Computed values

| formula | symmetry | functional | hole effective mass (harmonic mean over directions) [m0] |
|---|---|---|---|
| CaSc2O4 | Fd-3m, no. 227 | DFT (r2SCAN) | 1.573 |